1. PbSnSeTe (P2/m, #10): r²SCAN volume of the unit cell 249.2 Å³, number of formula units Z 2, volume per atom 31.16 Å³
2. nitronium nitrate (N2O5) (P63/mmc): r2SCAN+rVV10 conventional cell volume 158.3 Å³, number of formula units Z 2
3. GaAlAsSb (C2/m, #12): PBEsol cell volume V 162.5 Å³, number of atoms in the cell 8
4. BaV5O8 (P4/m, #83): PET-MAD-S 1.6 (machine-learned potential) unit cell volume 151.2 Å³, number of formula units Z 1, volume per atom 10.80 Å³
5. RuCu3Ni5 (I-4m2, #119): PET-OMat-S (machine-learned potential) cell volume V 246.1 Å³, number of formula units Z 2
6. PrZnSbO (P4/nmm, #129): HSE06 cell volume V (Z = 2) 169.8 Å³, volume per atom 21.23 Å³
7. PdAl2F6 (Fm-3m): SevenNet-l3i5 (machine-learned potential) unit cell volume 446.1 Å³, number of atoms in the cell 36
8. BaSrCaFeO5 (Imm2, #44): HSE06 (remark: doubtful: the cell isn't fully relaxed) unit-cell volume (18 atoms) 251.2 Å³
9. In2GaAlSb4 (Pmm2, #25): MACE-MPA-0 (machine-learned potential) unit cell volume 262.7 Å³, number of formula units Z 1, volume per atom 32.84 Å³
10. YWN3 (C2/m, #12): HSE06 unit cell volume 285.8 Å³, number of atoms in the cell 20, volume per atom 14.29 Å³
11. Zr7Al6C11 (R-3m, #166): r²SCAN cell volume (hexagonal axes) 882.7 Å³, number of formula units Z 3, volume per atom 12.26 Å³
12. Sc6RuSe2 (P-62m, #189): OFR2 cell volume V (Z = 1) 176.9 Å³